formula & symmetry & system & functional & remark & result & lab value \\
\hline
La2SnO2S3 & Pnma & - & r2SCAN meta-GGA & - & thermal pressure slope ∂P_th/∂T along a at 300 K 2.6 MPa/K; thermal pressure coefficient along the b axis at 300 K 2.8 MPa/K; thermal pressure coefficient along the c axis at 300 K 2.5 MPa/K & - \\
RaIn2F8 & C2/m & - & r2SCAN meta-GGA & - & shortest In–F distance 2.17 Å; shortest Ra–F distance 2.77 Å & - \\
TaCuSi & Pnma & - & r2SCAN meta-GGA & - & compression modulus 207 GPa & - \\
La2MgPtO6 & P21/c & - & r2SCAN meta-GGA & without LO-TO splitting & highest Γ-point phonon frequency 675 1/cm & - \\
Pr2SiO4(CN2) & P-1 & temperature: 300 K & r2SCAN meta-GGA & - & frequency below which phonons contribute 50% of κ_L in 100 nm grains 66 1/cm; frequency below which phonons contribute 90% of κ_L in 100 nm grains 270 1/cm & - \\
TaZrB4 & P6/mmm & - & PET-OMAD-S (machine-learned potential) & - & elastic stiffness constant C44 234.2 GPa; Hill-averaged Poisson ratio 0.160; polycrystalline longitudinal sound velocity 7.362 km/s; transverse sound velocity v_t of the polycrystalline aggregate 4.684 km/s; elastic Debye temperature θ_D 724.6 K & - \\
Ti2Fe2CoRhAl2 & P-4m2 & - & r2SCAN meta-GGA & - & Bader partial charge averaged over Ti sites 1.41 e; Bader partial charge averaged over Fe sites -1.20 e; Bader partial charge averaged over Co sites -1.73 e; Bader partial charge averaged over Rh sites -2.31 e; Bader partial charge averaged over Al sites 1.81 e & - \\
KAgP2O6 & P2_1/c & - & r2SCAN meta-GGA & - & energy above the convex hull 0.0 meV per atom; cohesive energy 4.84 eV per atom; calculated density 3.43 g/cm³ & - \\
rocksalt MgSe & Fm-3m & shear strain of +3.6% between the [110] and [001] directions & SCAN+rVV10 & - & theoretical bandgap energy 2.22 eV & unstrained MgSe (zinc blende, F-43m): band gap = 4.05 eV (300 K) \\
Sr2Pt3Zn & P63/mmc & - & r2SCAN meta-GGA & - & compression modulus 105 GPa & - \\
Pd4Sn & Cmmm & - & r2SCAN+rVV10 & - & heat of formation -0.28 eV per atom & - \\
ordered Si0.5Sn0.5 & Imm2 & external pressure of 2 GPa & LC-ωPBE & - & theoretical minimum direct band gap 4.722 eV & - \\
Ca6SeTe5 & C2/m & - & DFT (PBEsol) & - & heat of formation -1.71 eV per atom & - \\
MnRh2Zn & Fm-3m & - & r2SCAN meta-GGA & - & plasma frequency ω_p 4.33 eV; √⟨v_F²⟩ 4.13 ×10⁵ m/s; interconnect figure of merit ρλ 11.6 ×10⁻¹⁶ Ω m² & - \\
CdAl4P4Te & R3m & +1% uniaxial strain along [11-20] & HISS & - & theoretical bandgap energy 1.02 eV & - \\
K2Ni2TeO6 & C2/m & - & r2SCAN+U & - & energy offset ΔE to the next same-spin valence band 0.00 eV & - \\
Ni2Ir & Cmcm & - & r2SCAN meta-GGA & - & V/N 11.9 A^3/atom & - \\
Hg2GeS & R3m & - & r2SCAN+rVV10 & - & centroid of the occupied S 3p PDOS (E_VBM = 0) -3.96 eV & - \\
Na3Pu2F8 & Cmmm & - & r2SCAN+U & - & plutonium 6d occupation number per atom 0.8; band center ε_6d − E_F of occupied Pu states -8.22 eV; plutonium 5f occupation number per atom 5.6; band center ε_5f − E_F of occupied Pu states -1.44 eV; fluorine 2p occupation number per atom 5.6; band center ε_2p − E_F of occupied F states -7.61 eV & - \\
CoNi6Al & Fm-3m & - & r2SCAN meta-GGA & - & elastic shear modulus 100 GPa; Young modulus 259 GPa & - \\
NdS & Fm-3m & - & r2SCAN meta-GGA & - & compression modulus 93 GPa & - \\
Sr4SBr6 & P4_2/nmc & - & r2SCAN+rVV10 & - & principal component of the electric field gradient at the strontium site -6.41 ×10²¹ V/m²; η_Q(Sr) 0.05; absolute value of eQV_zz/h at the strontium nucleus 47.2 MHz; Sr NQR frequency ν_NQR (highest line) 7.87 MHz; principal component of the electric field gradient at the sulfur site 0.68 ×10²¹ V/m²; η_Q(S) 0.00 & - \\
ordered Si0.5Ge0.5 & P-6m2 & shear strain of +2.4% between the [0001] and [11-20] directions & DFT-LDA & - & total energy per atom referenced to zero strain 1.821 meV per atom; τ 1.171 GPa & - \\
CdB2TiO6 & R-3 & - & r2SCAN+rVV10 & - & directionally averaged hole effective mass (harmonic mean) 1.101 m_e & - \\